crystal  symmetry  system  method  remark  result  measured
LiZn₂ReN₄  Pmn2₁  -  DFT (r2SCAN)  -  calculated least direct gap 2.56 eV; calculated band gap with spin-orbit coupling 2.19 eV  -
CdInPS  R3m  -  r2SCAN + SOC  -  undoped conductivity over relaxation time (a, 600 K) 5e-05 ×10¹⁸ per Ω m s; undoped conductivity over relaxation time (a, 900 K) 0.0041 ×10¹⁸ per Ω m s; undoped conductivity over relaxation time (c, 600 K) 4.1e-05 ×10¹⁸ per Ω m s; undoped conductivity over relaxation time (c, 900 K) 0.0034 ×10¹⁸ per Ω m s  -
Fr₂H₂Se  C2/c  -  r2SCAN+rVV10  -  field gradient Vzz (Fr) 3.14 ×10²¹ V/m²; field gradient's asymmetry (Fr) 0.29; field gradient Vzz (H) 3.11 ×10²¹ V/m²; field gradient's asymmetry (H) 0.00; quadrupole coupling size (H) 0.215 MHz; highest NQR line (H) 0.161 MHz  -
Ti₂AlSn₃  Amm2  -  DFT (r2SCAN)  -  states at Fermi level with spin-orbit coupling 0.38 per eV per atom  -
tetragonal PbTiO₃  -  at T = 300 K  DFT (r2SCAN)  -  lattice thermal conductivity 5.7 W/(m K); isotopically pure lattice thermal conductivity 5.7 W/(m K); lattice thermal conductivity in 100 nm grains 4.1 W/(m K); lattice thermal diffusivity 2.3 mm²/s; isochoric heat capacity 2.53 MJ/(m³ K); heat capacity weighted anharmonic linewidth percent of frequency 3.5  thermal conductivity 2 W/(m K) (single crystal)
ScZr2Ru5Si2  P4/mbm  -  DFT (r2SCAN)  -  nearest neighbours (Ru–Si) 2.33 Å; nearest neighbours (Sc–Ru) 2.73 Å; nearest neighbours (Zr–Si) 2.76 Å  -
SrSiO₃  P2₁2₁2₁  -  DFT (r2SCAN)  -  elastic constant (C44) 26.8 GPa; elastic constant (C55) 38.9 GPa; elastic constant (C66) 43.9 GPa  -
amorphous C29N25H23Si23 at 2.001 g/cm³  -  -  r2SCAN+rVV10  a learned potential made the glass; this method failed its lab check; its conductivities tend to be low  Allen-Feldman thermal conductivity (100 K) 0.325 W/(m K); Allen-Feldman thermal conductivity (150 K) 0.491 W/(m K); Allen-Feldman thermal conductivity (200 K) 0.615 W/(m K); Allen-Feldman thermal conductivity (250 K) 0.704 W/(m K); Allen-Feldman thermal conductivity (400 K) 0.853 W/(m K); Allen-Feldman thermal conductivity (500 K) 0.901 W/(m K)  -
Ti₄Mo₃Rh  Pmmm  -  DFT (r2SCAN)  -  mean Bader basin volume (Ti) 10.2 Å³; mean Bader basin volume (Mo) 20.4 Å³; mean Bader basin volume (Rh) 21.1 Å³  -
Sc3Rh2In4  P-6  -  DFT (r2SCAN)  -  absorption of a small sphere in water (400 to 700 nm) 13 μm²/μm³; absorption of a small sphere in water (700 to 1350 nm) 4.6 μm²/μm³  -
Ba₂RuIrO₆  R3̄m  -  DFT (r2SCAN)  has imaginary modes  most imaginary phonon frequency -62 cm-1  -
CaAl2O(BO3)2  R-3c  -  DFT (r2SCAN)  -  mean Bader charge (Ca) 1.66 e; mean Bader charge (Al) 2.58 e; mean Bader charge (B) 2.43 e; mean Bader charge (O) -1.67 e  -
AgAuZn₄  F4̄3m  -  DFT (r2SCAN)  -  interband ε2 (3 eV) 12; interband ε2 (5 eV) 4.1  -
MgRh₅Zn₆  Immm  -  DFT (r2SCAN)  -  interband ε2 (0.5 eV) 37; interband ε2 (0.75 eV) 27; interband ε2 (1 eV) 25; interband ε2 (1.25 eV) 25; interband ε2 (1.5 eV) 26; interband ε2 (2 eV) 19  -
Cs5PbS4  Pmmn  -  r2SCAN+rVV10  -  nearest neighbours (Pb–S) 2.70 Å; nearest neighbours (Cs–S) 3.40 Å  -
PdSiS₃  C2/m  -  r2SCAN+rVV10  -  energy of formation -0.6 eV per atom  -